Simulation summary

r2SCAN run on CaAsO3 in Cmcm finished: g(E_F) = 0.061 per eV per atom
r2SCAN run on tetragonal Fe₆RhPt in P4/mmm finished: g(E_F) = 0.51 per eV per atom
r2SCAN run on La2Ni2Ge3 in Cmcm finished: g(E_F) = 0.42 per eV per atom
r2SCAN run on triclinic Ni₈Pt₆Al in P-1 finished: g(E_F) = 0.96 per eV per atom
r2SCAN run on Y3Zn4Si2 in C2/m finished: g(E_F) = 0.40 per eV per atom
r2SCAN run on Zr2PtZn16 in R3m finished: g(E_F) = 0.29 per eV per atom
r2SCAN run on monoclinic RhZn in C2/m finished: g(E_F) = 0.39 per eV per atom
r2SCAN+rVV10 run on trigonal Ta₂NbTe₂Se₄ in P3m1 finished: g(E_F) = 0.44 per eV per atom
r2SCAN run on tetragonal MgInGa₆ in P4/mmm finished: g(E_F) = 0.36 per eV per atom
r2SCAN run on BaCrN2 in Cmce finished: g(E_F) = 0.19 per eV per atom
r2SCAN run on tetragonal Zr₄GaGe in I422 finished: g(E_F) = 0.72 per eV per atom
r2SCAN run on MgPd7Au4 in P-1 finished: g(E_F) = 0.50 per eV per atom
r2SCAN run on Ba5Ge4 in C2/m finished: g(E_F) = 0.19 per eV per atom
r2SCAN run on monoclinic Ba₄Pd₂Zn in Cm finished: g(E_F) = 0.60 per eV per atom
r2SCAN run on ScPd2Zn3 in P6/mmm finished: g(E_F) = 0.53 per eV per atom
r2SCAN run on orthorhombic Ba₃Ag₃Au₂ in Cmcm finished: g(E_F) = 0.45 per eV per atom